With hybrid DFT (HSE06), we obtain for Ge_Zr-O_i in m-ZrO2 a metastable acceptor ionization energy (0/-) of 3.25 eV, a metastable E_CBM - E(0/-) of 1.96 eV, a metastable E(-/2-) - E_VBM of 1.80 eV, a metastable E_CBM - E(-/2-) of 3.41 eV, a metastable E(2-/3-) - E_VBM of 4.44 eV and a metastable E_CBM - E(2-/3-) of 0.77 eV.
With hybrid DFT (HSE06), we obtain for O_C-O_C in 3C-SiC (F-43m) a metastable E(4+/3+) - E_VBM of 1.17 eV, a metastable E_CBM - E(4+/3+) of 1.06 eV, a metastable E(3+/2+) - E_VBM of 0.27 eV and a metastable E_CBM - E(3+/2+) of 1.96 eV.
Calculations on the N_O defect in InGaZnO4 (P2/m) (an ordered alloy) with PBE0 (remark: N_O(+4) may not be converged) yield a metastable E(4+/3+) - E_VBM of 1.85 eV.
With DFT (r2SCAN), we obtain for the O_N defect in sinoite (Si2N2O) (remark: some electrons of O_N(-3) may be the host's own) a metastable E(2-/3-) - E_VBM of 5.34 eV.
Calculations on Ga_Al-N_O in θ-Al2O3 with hybrid DFT (HSE06) yield a metastable E(3+/2+) - E_VBM of 0.42 eV and a metastable E_CBM - E(3+/2+) of 6.15 eV.
With DFT (r2SCAN), we obtain for Ca_Hf-La_Hf in monoclinic HfO2 (P21/c) (remark: the host may rearrange around Ca_Hf–La_Hf(-1)) a metastable E(-/2-) - E_VBM of 1.09 eV.
Calculations on Ge_La-N_O in hexagonal La2O3 (P-3m1) with PBE0 (remark: Ge_La–N_O(+5) may not be converged) yield a metastable E(5+/4+) - E_VBM of 1.92 eV.
Calculations on Mg_Si-O_i in beta-Si3N4 (P63/m) with DFT (r2SCAN) (remark: the host may rearrange around Mg_Si–O_i(-4); Mg_Si–O_i(-4) may not be converged; Mg_Si–O_i can rearrange into a lower defect) yield a metastable E(3-/4-) - E_VBM of 2.45 eV.
With DFT (r2SCAN), we obtain for N_O-H_i in rutile SnO2 a metastable E(3+/2+) - E_VBM of -0.61 eV.
With hybrid DFT (HSE06), we obtain for Mg_Hf-Sr_Hf in ordered Hf0.5Zr0.5O2 (Pc) (an ordered alloy) (remark: the host may rearrange around Mg_Hf–Sr_Hf(-2)) a metastable E(-/2-) - E_VBM of 0.97 eV, a metastable E_CBM - E(-/2-) of 4.61 eV, a metastable E(2-/3-) - E_VBM of 2.25 eV and a metastable E_CBM - E(2-/3-) of 3.33 eV.
With hybrid DFT (HSE06), we obtain for V_In-F_i in c-In2O3 (remark: v_In–F_i(-2) can rearrange into a lower defect; the host may rearrange around v_In–F_i(-2); v_In–F_i can rearrange into a lower defect) a metastable E(-/2-) - E_VBM of 1.76 eV and a metastable E_CBM - E(-/2-) of 0.84 eV.
Calculations on the Fe_Ti defect in antiferrodistortive SrTiO3 with hybrid DFT (HSE06) (remark: sensitive to the host's soft mode; the perfect host can distort, which the reference lacks) yield a metastable E(+/0) - E_VBM of 0.88 eV, a metastable donor ionization energy (+/0) of 2.51 eV, a metastable acceptor ionization energy (0/-) of 0.82 eV and a metastable E_CBM - E(0/-) of 2.56 eV.